DFT results

At the HSE06 level, TiGeO4 (space group P21) (4 + 4 superlattice) shows a volume of 18.8 Å3/atom.